First-principles data

| Crystal | Space group | Method | Volume of the unit cell [Å³] | Number of atoms in the cell |
|---|---|---|---|---|
| Ba4SrCaN2Bi2 | Cmmm | r2SCAN | 631.7 | 20 |